First-principles data

GGA-PBEsol run on Hf1 S7 Se1 Sn3 (R3m, No. 160) finished: unit-cell volume (hexagonal axes, 36 atoms) = 842.3 Å³, volume per atom = 23.40 Å³
r2SCAN+D3(BJ) run on hafnium disulfide (Fd-3m, No. 227) finished: cell volume (48 atoms) = 1085 Å³
r2SCAN+U run on Cr5O8 (C2/m) finished: conventional cell volume (Z = 2) = 255.6 Å³, volume per atom = 9.830 Å³
TPSS run on O5 S1 Ti1 (Pnma, No. 62) finished: cell volume V (Z = 4) = 394.0 Å³, volume per atom = 14.07 Å³
r²SCAN run on B1 Bi2 In1 (R3m, No. 160) finished: cell volume V (hexagonal axes, 12 atoms) = 328.5 Å³
GGA-PBEsol run on intermetallic ZrIr5 (P2/m, No. 10) finished: unit cell volume (6 atoms) = 89.32 Å³
r²SCAN run on lithium thallium sulfide LiTlS2 (I-42d, No. 122) finished: conventional cell volume (Z = 4) = 380.2 Å³
LDA run on As2 In3 P1 (I-4m2, No. 119) finished: unit-cell volume (12 atoms) = 320.5 Å³
SCAN run on hafnium tungsten aluminum carbide Hf3W3Al2C4 (P3m1, No. 156) finished: unit cell volume = 158.4 Å³, number of formula units Z = 1, volume per atom = 13.20 Å³
HSE run on cesium rubidium beryllium phosphide Cs2Rb2BeP2 (R-3m, No. 166) finished: unit cell volume (hexagonal axes, 21 atoms) = 813.7 Å³, volume per atom = 38.75 Å³
GGA-PBEsol run on intermetallic RuCu3Al8 (C2, No. 5) finished: unit cell volume (Z = 2) = 353.6 Å³, volume per atom = 14.73 Å³
r2SCAN+rVV10 run on Hg5 S4 Te1 (P3m1, No. 156) finished: unit cell volume = 546.0 Å³, number of formula units Z = 2
GGA-PBE run on indium gallium aluminum antimonide In3Ga2AlSb6 (P3m1, No. 156) finished: unit-cell volume (Z = 1) = 404.4 Å³, volume per atom = 33.70 Å³
GGA-PBEsol run on C7 Hf1 Si6 (Imm2, No. 44) finished: unit-cell volume (Z = 2) = 308.5 Å³
GGA-PBEsol run on strontium iron niobate (Fm-3m, No. 225) finished: conventional cell volume (40 atoms) = 490.4 Å³
HSE run on potassium gallium sulfate (P-3, No. 147) finished: unit cell volume (12 atoms) = 163.6 Å³
HSEsol run on IrCu4Al2 (R-3m) finished: cell volume V (hexagonal axes, Z = 3) = 271.2 Å³, volume per atom = 12.91 Å³
r2SCAN+rVV10 run on Pt2 S6 Se1 Sn2 Te1 (Cm, No. 8) finished: volume of the unit cell = 542.6 Å³, number of formula units Z = 2
SevenNet-0 (machine-learned potential) run on copper silver bismuth oxide CuAg3Bi2O8 (P-1, No. 2) finished: unit cell volume (Z = 1) = 184.6 Å³
r2SCAN+rVV10 run on As1 Ba4 I2 Rh1 (P2/m, No. 10) finished: volume of the unit cell (Z = 1) = 312.9 Å³
r2SCAN+SOC run on tantalum vanadium silicide TaV2Si6 (C222, No. 21) finished: unit cell volume = 237.6 Å³, number of formula units Z = 2
r²SCAN run on strontium nickel niobium oxide Sr2NiNbO6 (I4/m, No. 87) finished: volume of the unit cell (Z = 2) = 239.6 Å³
r²SCAN run on C2 N2 Nb3 W1 (Pm, No. 6) finished: unit cell volume = 87.41 Å³, number of atoms in the cell = 8, volume per atom = 10.93 Å³
vdW-DF3-opt1 run on hexagonal rhodium monoboride finished: cell volume (Z = 2) = 40.37 Å³